Task: estimate the r2SCAN meta-GGA result for Sr2MgCu (P4mm, #99).
Answer: ρ0λ within the basal plane 22.08 10⁻¹⁶ Ω m² and (ρλ)_c 17.34 10⁻¹⁶ Ω m²

Q: What does r2SCAN meta-GGA give for Ca2MgAuN (P4/mmm)?
A: The calcium 3d density of states at the Fermi energy per eV per calcium atom is 0.46, the gold 5d density of states at the Fermi energy per eV per gold atom is 0.026 and the nitrogen 2p density of states at the Fermi energy per eV per nitrogen atom is 0.19.